Simulation summary

crystal	symmetry	system	theory	remark	result
B1 MgTe	-	-	a fit to the RPA's screening (on r2SCAN's bands)	-	inverse range of the screening 1.17 Å⁻¹
Ba2CrO4	P21/c	-	r2SCAN+U	-	vibrational free energy (50 K) 51 meV/atom; vibrational free energy (100 K) 48 meV/atom; vibrational free energy (200 K) 32 meV/atom; vibrational free energy (298 K) 7 meV/atom; vibrational free energy (600 K) -109 meV/atom; vibrational free energy (1000 K) -318 meV/atom
1L-WSe$_{2}$ contacted by Tl(0001)	-	-	r2SCAN+rVV10	-	unrelaxed work of separation 0.428 J/m²; spacing 3.266 Å; work function of the contact 3.559 eV; change of vacuum level on adding the sheet 0.339 eV
hexagonal Zn$_{4}$OF$_{6}$	P6$_{3}$mc	-	r²SCAN	-	hole mass (in the ab plane) 4.4 m_e; hole mass (along c) 3.2 m_e
La2P4O8BrCl	I4/mmm	-	r²SCAN	-	volume 14.2 Å³/atom
orthorhombic Ta$_{3}$ZrC$_{4}$	Pmmm	-	GGA-PBEsol	-	lowest optical phonon at the zone centre (negative if imaginary) 92.53 cm⁻¹; electron-phonon coupling constant λ 0.680; electrons' mean free path at 300 K 5.109 nm
orthorhombic RhSbSe$_{3}$	Pnma	-	r2SCAN shifted to the HSE06 gap	-	theoretical onset above band gap 0.50 eV; onset of direct absorption at 10 per μm 1.61 eV; direct absorption at 589 nm 47 per μm; efficiency of an ideal solar cell 0.5 μm thick by direct absorption 20.0 %
La4Y5Sc2	C2/m	-	r²SCAN	-	mean Bader charge (La) 0.11 e; mean Bader charge (Y) 0.27 e; mean Bader charge (Sc) -0.89 e
P63/mmc Nd(0001) on R-3m KErTe2(10-14)	-	-	r2SCAN+rVV10 with HSE06 band edges	this method failed a lab check: a barrier's change between two metals on one substrate; 4f levels left out	electron barrier 0.22 eV; hole barrier 1.43 eV
orthorhombic Sc$_{2}$Mn$_{3}$Si$_{5}$	Ibam	-	r2SCAN with spin–orbit coupling	-	magnetic anisotropy constant 0.17 MJ/m³; magnetic anisotropy energy 0.052 meV per magnetic atom; spin magnetisation 0.05 T
tetragonal CaYSi$_{4}$	I$\bar{4}$m2	-	r²SCAN	-	electrons per atom (filled shells, Y 4d) 2.2; band centre from the Fermi level (filled shells, Y 4d) -2.88 eV; electrons per atom (filled shells, Si 3p) 3.1; band centre from the Fermi level (filled shells, Si 3p) -4.26 eV
monoclinic Zn$_{3}$In$_{3}$AsP$_{2}$Te$_{3}$	Cm	-	MACE-MPA-0+D3(BJ) (machine-learned potential)	-	bulk modulus 60 GPa
rhombohedral BiSb$_{3}$Te$_{6}$ (0001)	R$\bar{3}$m	-	r2SCAN+rVV10	-	surface energy 0.16 J/m2
monoclinic K$_{4}$ReN$_{3}$	C2/c	-	r²SCAN	-	electrons per atom (filled shells, K 3p) 6.0; band centre from the valence band top (filled shells, K 3p) -13.90 eV; electrons per atom (filled shells, Re 5d) 4.7; band centre from the valence band top (filled shells, Re 5d) -2.55 eV; electrons per atom (filled shells, N 2p) 4.3; band centre from the valence band top (filled shells, N 2p) -1.68 eV
WNi6Sn	P4/mmm	-	HISS	-	lowest optical phonon at the zone centre (negative if imaginary) 109.4 cm⁻¹
NaCl-type PaN(111)/hexagonal TaB$_{2}$(0001) stack	-	-	r2SCAN+rVV10	-	work of separation 4.74 J/m²; shortest distance across 2.45 Å; contact potential -3.01 eV
monoclinic BiSe$_{2}$	C2/m	-	r2SCAN+rVV10	-	gap slope with pressure -82.1 meV/GPa; theoretical gap slope with log volume 2.35 eV; theoretical least direct gap slope with log volume 3.31 eV; hydrostatic bulk modulus 28.7 GPa
Pm-3m MgPd(110) on P63/mmc Ru(10-10)	-	-	r2SCAN+rVV10	-	work of separation 3.46 J/m²; shortest distance across 2.61 Å; contact potential -0.608 eV
triclinic Sr$_{3}$Ge$_{2}$B$_{6}$O$_{16}$	P$\bar{1}$	Sb-on-Ge substitution	r2SCAN with HSE06 band edges	-	unpaired electrons (charge +1) 0.00; unpaired electrons (charge 0) 1; unpaired electrons (charge -1) 0.00
WS2	R-3m	-	DFT-LDA	-	density of states within about 0.4 eV of the Fermi level 0.408 states/eV per atom
TaN(10$\bar{1}$0) [P$\bar{6}$m2]/cubic In$_{2}$O$_{3}$(110) stack	-	-	r2SCAN+rVV10	-	shortest distance across 1.85 Å; interface dipole 1.47 eV
cubic Na$_{6}$PdCl$_{8}$	Fm$\bar{3}$m	-	r²SCAN	-	volume 23.1 Å³/atom
Cu3Te	Pm-3m	-	optB86b-vdW	-	theoretical band gap 0.00 eV
monoclinic Ba$_{2}$AuGaP	P2$_{1}$/m	-	HSE	-	theoretical band gap with spin-orbit coupling 0.00 eV
orthorhombic RbKScF$_{5}$	Pmmm	-	r²SCAN	-	lowest optical phonon at the zone centre (negative if imaginary) 26.29 cm⁻¹; mean electronic relative permittivity 1.921; long-wavelength refractive index (mean over directions) 1.386
hexagonal Au$_{2}$Ga$_{2}$Sb	P6$_{3}$/mmc	-	r²SCAN	metallic, and in good metals electrons carry most of the heat	bulk over shear modulus 4.76; longitudinal sound speed 3.29 km/s; transverse sound speed 1.33 km/s; mean sound speed 1.51 km/s; Debye temperature 163 K; minimum lattice thermal conductivity 0.44 W/(m K)
Li2Tl3MoF9	P-3m1	-	r2SCAN+U	-	sizes of spin moments (with spin-orbit coupling, Mo) 1.12 μB; net spin moment (with spin-orbit coupling) 2.00 μB per formula unit
tetragonal MgAg$_{2}$Cu (100)	I$\bar{4}$m2	film 7.9 angstroms in thickness	r2SCAN+rVV10	-	surface energy 1.29 J/m2
monoclinic MgAs$_{2}$O$_{6}$	C2/m	-	r2SCAN+D3(BJ)	-	volume 12.0 Å³/atom
tetragonal Rb$_{2}$CdCl$_{2}$F$_{2}$	I4/mmm	-	r2SCAN+rVV10	-	hole mass (in the ab plane) 3.5 m_e; hole mass (along c) 21 m_e
CuAu-ordered GaAlAs$_{2}$	-	-	G0W0 from r2SCAN (with r2SCAN's spin-orbit coupling added)	-	theoretical least direct gap by G0W0 with spin-orbit coupling 2.11 eV; theoretical excess of the least direct gap over the band gap by G0W0 with spin-orbit coupling 0.08 eV
tetragonal MoMnIr$_{6}$	P4/mmm	-	r²SCAN	-	bulk modulus 324 GPa